Simulation summary

| Compound | Symmetry | Functional | Result |
|---|---|---|---|
| Ba6IrPt intermetallic | #148 | r2SCAN meta-GGA | conventional cell volume (hexagonal axes, Z = 3) 1171 Å³; volume per atom 48.79 Å³ |
| YHf2Zr3N6 (yttrium hafnium zirconium nitride) | #12 | SevenNet-l3i5 (machine-learned potential) | volume of the conventional unit cell (Z = 2) 298.7 Å³; volume per atom 12.45 Å³ |
| Rb3Ba2RhO6 (rubidium barium rhodium oxide) | #12 | r2SCAN meta-GGA | volume of the unit cell 447.4 Å³; number of atoms in the cell 24 |
| Ba2CaTi3O9 (barium calcium titanium oxide) | #123 | SevenNet-0 (machine-learned potential) | volume of the conventional unit cell 190.2 Å³; number of atoms in the cell 15; volume per atom 12.68 Å³ |